r²SCAN+rVV10 predicts that CH5PO3N2 in P-1 has a single-crystal elastic constant C44 of 8.0 GPa, a single-crystal elastic constant C55 of 14.7 GPa, a single-crystal elastic constant C66 of 13.4 GPa, a single-crystal elastic constant C14 of -1.1 GPa, a single-crystal elastic constant C15 of -15.6 GPa and a single-crystal elastic constant C16 of -2.2 GPa.

DFT-PBEsol gives W3CrO12 in Cm (+3% biaxial strain in the (001) plane) a theoretical minimum vertical band gap of 1.428 eV.